HSE06 predicts that Si_{Al} in a-O-Al (40 at.% Al, balance O) (arithmetic mean over sites) (remark: this method failed its lab check; a learned potential made the glass) has a (+/0) CTL above the VBM of 5.24 eV, a (+/0) CTL below the CBM of 0.23 eV, a (0/-) CTL above the VBM of 4.28 eV, a (0/-) CTL below the CBM of 1.19 eV, a (+/-) CTL above the VBM of 4.76 eV and a (+/-) CTL below the CBM of 0.71 eV. r2SCAN with HSE06 band edges gives C_{O} in copper tungsten oxide Cu2WO4 (space group P-1) (2i site at (0.13, 0.66, 0.6)) a (-/2-) CTL above the VBM of 1.74 eV and a (-/2-) CTL below the CBM of 0.60 eV. DD-RSH-CAM gives F_{i} in anatase titanium dioxide a (2+/+) CTL above the VBM of 1.56 eV, a (2+/+) CTL below the CBM of 3.09 eV, a (+/-) CTL above the VBM of 3.04 eV and a (+/-) CTL below the CBM of 1.61 eV. HSE06 predicts that V_{Sn} in lutetium stannate (space group Fd-3m) has a (4+/3+) CTL above the VBM of 0.21 eV, a (4+/3+) CTL below the CBM of 4.21 eV, a (0/-) CTL above the VBM of 2.09 eV and a (0/-) CTL below the CBM of 2.32 eV. r2SCAN with HSE06 band edges predicts that S on O's site in Y3ONS2 (space group C2/m) has a (2+/+) CTL above the VBM of 0.21 eV, a (2+/+) CTL below the CBM of 3.02 eV, a (+/0) CTL above the VBM of 0.64 eV and a (+/0) CTL below the CBM of 2.60 eV. HSE06 predicts that O on P's site in Sr3P14 (space group P21/c) (site 4e at 0.25 0.0 0.68) (remark: further charges may be stable) has a (+/-) CTL above the VBM of 1.71 eV, a (+/-) CTL below the CBM of 0.84 eV, a (-/2-) CTL above the VBM of 1.92 eV, a (-/2-) CTL below the CBM of 0.62 eV, a (2-/3-) CTL above the VBM of 2.19 eV and a (2-/3-) CTL below the CBM of 0.35 eV. HSE06 gives Sn_{In} in indium gallium nitride InGaN2 (space group Pmc21) (remark: further charges may be stable) a (+/0) CTL above the VBM of 1.57 eV and a (+/0) CTL below the CBM of 0.01 eV. r2SCAN+rVV10 with HSE06 band edges gives Fe on Sn's site in 2H-SnS2 (space group P-3m1) (remark: further charges may be stable) a (4+/+) CTL above the VBM of 0.29 eV, a (4+/+) CTL below the CBM of 2.03 eV, a (+/0) CTL above the VBM of 0.55 eV, a (+/0) CTL below the CBM of 1.77 eV, a (0/-) CTL above the VBM of 1.34 eV and a (0/-) CTL below the CBM of 0.98 eV. HSE06 predicts that the Be_{In}-C_{P} complex in ZB indium phosphide has a (-/2-) CTL above the VBM of 0.43 eV and a (-/2-) CTL below the CBM of 0.93 eV. HSE06 predicts that S_{N} in N12P6SZn4 (space group I-43m) has a (+/-) CTL above the VBM of 4.16 eV and a (+/-) CTL below the CBM of 1.67 eV. HSE06 gives V_{Sb} in half-Heusler RhSbZr a (+/0) CTL above the VBM of 0.70 eV, a (+/0) CTL below the CBM of 0.84 eV, a (0/-) CTL above the VBM of 0.82 eV, a (0/-) CTL below the CBM of 0.71 eV, a (-/2-) CTL above the VBM of 0.98 eV and a (-/2-) CTL below the CBM of 0.56 eV. HSE06 predicts that C vacancy in C18H18Br2N2 (space group P21/c) has a (0/-) CTL above the VBM of 3.20 eV, a (0/-) CTL below the CBM of 0.95 eV, a (-/2-) CTL above the VBM of 3.87 eV and a (-/2-) CTL below the CBM of 0.29 eV. r2SCAN predicts that the Ga_{Zr}-Si_{Zr} complex in monoclinic zirconia (remark: some electrons of Ga_Zr–Si_Zr(-3) may be the host's own; the host may rearrange around Ga_Zr–Si_Zr(-3); a level of Ga_Zr–Si_Zr may be missing) has a (-/3-) CTL above the VBM of 4.42 eV. HSE06 predicts that Ca_{i} in calcium metasilicate-walstromite (remark: further charges may be stable) has a (2+/+) CTL above the VBM of 5.01 eV, a (2+/+) CTL below the CBM of 1.60 eV, a (+/0) CTL above the VBM of 6.13 eV and a (+/0) CTL below the CBM of 0.48 eV. r2SCAN gives the P_{Si}-H_{i} complex in alpha-quartz silica (space group P3221) (remark: the host may rearrange around P_Si–H_i(-2)) a (0/2-) CTL above the VBM of 6.20 eV. r2SCAN with HSE06 band edges predicts that H_{i} in cadmium zinc selenide CdZn4Se5 (space group I-4m2) has a (+/-) CTL above the VBM of 1.62 eV and a (+/-) CTL below the CBM of 0.50 eV. HSE06 gives Ga on Cd's site next to In on Cd's site in zinc-blende CdTe (space group F-43m) a (2+/0) CTL above the VBM of 1.35 eV and a (2+/0) CTL below the CBM of 0.16 eV. HSE06 gives Te_{i} in GeO6SrTe (space group P312) a (4+/3+) CTL above the VBM of 2.00 eV, a (4+/3+) CTL below the CBM of 3.13 eV, a (3+/2+) CTL above the VBM of 2.09 eV, a (3+/2+) CTL below the CBM of 3.04 eV, a (2+/+) CTL above the VBM of 3.17 eV and a (2+/+) CTL below the CBM of 1.96 eV. r2SCAN with HSE06 band edges gives Ho on Pr's site in NaPr(SeO4)2 (space group P-1) (remark: 4f levels left out) a (0/2-) CTL above the VBM of 4.13 eV and a (0/2-) CTL below the CBM of 1.65 eV. r2SCAN with HSE06 band edges gives Zr_{Sc} in calcium scandium sulfide CaSc2S4 (space group Pnma) (4c lattice site at (0.09, 0.25, 0.9) in reduced coordinates) a (+/0) CTL above the VBM of 1.99 eV and a (+/0) CTL below the CBM of 0.28 eV. HSE06 predicts that La_{Sr} in strontium gold sulfide SrAu2S2 (space group I41/amd) (remark: further charges may be stable) has a (+/-) CTL above the VBM of 2.39 eV and a (+/-) CTL below the CBM of 0.04 eV. HSE06 gives the Al_{Ga}-N_{i} complex in wurtzite gallium nitride (space group P63mc) a (0/-) CTL above the VBM of 2.43 eV and a (0/-) CTL below the CBM of 0.77 eV. DD-RSH-CAM predicts that O on N's site in Al5C3N (space group P63/mmc) has a (+/0) CTL above the VBM of 2.55 eV and a (+/0) CTL below the CBM of 0.02 eV. r2SCAN+rVV10 with HSE06 band edges gives As_{S} in barium trisulfide (space group P-421m) (2c lattice site at (0, 0.5, 0.21) in reduced coordinates) a (+/0) CTL above the VBM of 0.42 eV, a (+/0) CTL below the CBM of 2.05 eV, a (0/-) CTL above the VBM of 1.28 eV and a (0/-) CTL below the CBM of 1.19 eV. HSE06 predicts that Mg_{Al} in Al4CdSSb4 (space group R3m) (3a position with (x, y, z) = (0, 0, 0.39)) (remark: further charges may be stable) has a (0/-) CTL above the VBM of 0.05 eV and a (0/-) CTL below the CBM of 1.29 eV. HSE06 predicts that interstitial Si in chalcopyrite BeSiAs2 (space group I-42d) has a (2+/0) CTL above the VBM of 0.87 eV, a (2+/0) CTL below the CBM of 0.79 eV, a (0/-) CTL above the VBM of 1.62 eV and a (0/-) CTL below the CBM of 0.04 eV. HSE06 gives V_{N} in magnesium molybdenum nitride Mg3MoN4 (space group Pmn21) (site 4b, x/a = 0.23, y/b = 0.68, z/c = 0.6) (remark: further charges may be stable) a (2+/+) CTL above the VBM of 0.78 eV, a (2+/+) CTL below the CBM of 3.47 eV, a (+/0) CTL above the VBM of 3.07 eV, a (+/0) CTL below the CBM of 1.19 eV, a (0/-) CTL above the VBM of 3.63 eV and a (0/-) CTL below the CBM of 0.62 eV. r2SCAN+rVV10 with HSE06 band edges predicts that interstitial Cu in antifluorite Na2Se (space group Fm-3m) (remark: further charges may be stable) has a (2+/+) CTL above the VBM of 0.49 eV and a (2+/+) CTL below the CBM of 2.55 eV. DD-RSH-CAM gives Al_{Ca} in tricalcium aluminate (space group I4/mmm) (2a position with (x, y, z) = (0, 0, 0)) a (+/0) CTL above the VBM of 4.98 eV, a (+/0) CTL below the CBM of 0.91 eV, a (0/-) CTL above the VBM of 5.41 eV and a (0/-) CTL below the CBM of 0.47 eV. DD-RSH-CAM gives Mg_{Ga} in chalcopyrite AsGa2P a (0/-) CTL above the VBM of 0.04 eV and a (0/-) CTL below the CBM of 2.09 eV. r2SCAN with HSE06 band edges predicts that interstitial Fe in Dy2O3 (space group Ia-3) (remark: further charges may be stable; 4f levels left out) has a (+/0) CTL above the VBM of 4.62 eV, a (+/0) CTL below the CBM of 0.87 eV, a (0/-) CTL above the VBM of 5.03 eV and a (0/-) CTL below the CBM of 0.46 eV. r2SCAN with HSE06 band edges gives N on O's site in Sr3MgPtO6 (space group R-3c) a (0/-) CTL above the VBM of 2.12 eV and a (0/-) CTL below the CBM of 2.37 eV.